First-principles data

IrBiO4 [C2/c]
functional: HSE06
electron mass in the lightest direction: 0.78 m_e
electron mass in the heaviest direction: 7.1 m_e
electron density of states mass: 2.6 m_e
effective density of conduction states at 300 K: 1.1e+20 per cm³
hole mass: 0.97 m_e
hole mass in the lightest direction: 0.63 m_e

Cs2KRhC6N6 [P2_1/c]
functional: HSE06 with spin–orbit coupling
electron mass in the lightest direction: 11 m_e
electron mass in the heaviest direction: 41 m_e
electron density of states mass: 14 m_e
effective density of conduction states at 300 K: 1.3e+21 per cm³
hole mass in the lightest direction: 44 m_e
hole density of states mass: 19 m_e